HfTa2Nb2 (C2/m) / PET-OMAD-S (machine-learned potential) / cell volume: 182.5 Å³ / number of formula units Z: 2
rhombohedral KLaTe<sub>2</sub> (R-3m) / PBEsol / cell volume (hexagonal axes, 12 atoms): 452.0 Å³
monoclinic Cd<sub>2</sub>In<sub>6</sub>Sn<sub>2</sub>AsP<sub>9</sub> (P2) / r2SCAN+rVV10 / cell volume (20 atoms): 512.0 Å³ / volume per atom: 25.60 Å³
hexagonal Pr<sub>2</sub>CBr (P6<sub>3</sub>/mmc) / r2SCAN / cell volume: 192.5 Å³ / number of formula units Z: 2
orthorhombic Fe<sub>3</sub>Pt<sub>4</sub>Ga (Pmmm) / r2SCAN / cell volume (Z = 1): 113.0 Å³
MnO2 (Pnnm) / SevenNet-l3i5 (machine-learned potential) / cell volume (6 atoms): 58.38 Å³
VRhSb (F-43m) / r2SCAN / cell volume (Z = 4): 223.3 Å³ / volume per atom: 18.61 Å³
M'-LuTaO<sub>4</sub> (P2/c) / PBEsol / cell volume: 141.6 Å³ / number of atoms in the cell: 12
tetragonal AgZn<sub>2</sub>InS<sub>4</sub> (I-42m) / LDA / cell volume (Z = 2): 331.0 Å³
rhombohedral Y<sub>2</sub>In<sub>2</sub>Se (R-3m) / r2SCAN+SOC / cell volume (hexagonal axes): 389.4 Å³ / number of formula units Z: 3
Pt3Zn2Al (Cmmm) / PET-OMat-S (machine-learned potential) / cell volume: 176.6 Å³ / number of formula units Z: 2
LaAgCd10 (I41/amd) / r2SCAN / cell volume: 1065 Å³ / number of atoms in the cell: 48
monoclinic VP<sub>4</sub> (C2/c) / r2SCAN / cell volume (Z = 4): 314.0 Å³
cubic KBiHf<sub>2</sub>O<sub>6</sub> (Fm-3m) / r2SCAN+SOC / cell volume: 554.9 Å³ / number of formula units Z: 4
α-BeH2 (Ibam) / PBEsol / cell volume: 263.5 Å³ / number of atoms in the cell: 36
tetragonal LiBi<sub>2</sub>Sb (P4/mmm) / r2SCAN+rVV10 / cell volume: 110.2 Å³ / number of atoms in the cell: 4
tetragonal Fr<sub>2</sub>AsOF<sub>5</sub> (I4mm) / PET-MAD-S 1.6 (machine-learned potential) / cell volume: 380.5 Å³ / number of formula units Z: 2 / volume per atom: 21.14 Å³
monoclinic SrNF (C2/m) / r2SCAN / cell volume (12 atoms): 188.5 Å³ / volume per atom: 15.71 Å³
hexagonal ZrSiC<sub>2</sub> (P6<sub>3</sub>mc) / PET-OMAD-S (machine-learned potential) / cell volume: 105.9 Å³ / number of atoms in the cell: 8
monoclinic Sr<sub>2</sub>ZrHfO<sub>6</sub> (C2/m) / HSE06 / cell volume (20 atoms): 275.1 Å³ / volume per atom: 13.75 Å³
monoclinic PON (Cc) / r2SCAN / cell volume: 150.6 Å³ / number of atoms in the cell: 12
tetragonal Zr<sub>2</sub>Ag (I4/mmm) / PBEsol / cell volume: 123.5 Å³ / number of formula units Z: 2 / volume per atom: 20.58 Å³
orthorhombic Sc<sub>4</sub>AlN<sub>5</sub> (Immm) / PBEsol / cell volume: 213.5 Å³ / number of formula units Z: 2 / volume per atom: 10.67 Å³
trigonal In<sub>2</sub>AlSb<sub>3</sub> (P3m1) / r2SCAN / cell volume (12 atoms): 398.6 Å³